First-principles data

When lithium copper gallium telluride (LiCuGa$_{2}$Te$_{4}$) (I$\bar{4}$) is calculated with r2SCAN+rVV10, the shear modulus is 20.5 GPa, the Young's modulus is 53.2 GPa, the Poisson ratio is 0.30, the density is 5.35 g/cm³, the hydrostatic bulk modulus is 43.6 GPa and the universal anisotropy index is 0.63.
We ran r²SCAN on the Y-Au-Sn compound Y$_{2}$AuSn (Amm2) and found that its shear modulus is 42.3 GPa, its Young's modulus is 108 GPa, its Poisson ratio is 0.27, its density is 7.87 g/cm³, its hydrostatic bulk modulus is 77.6 GPa and its universal anisotropy index is 0.62.